{"compound": "rhombohedral Li4SrP2", "space_group": "R-3m, rhombohedral", "method": "derived from r2SCAN and from the RPA on the volume (on r2SCAN's orbitals)", "relative shrinkage in the random-phase approximation (RPA) [%]": 1.7}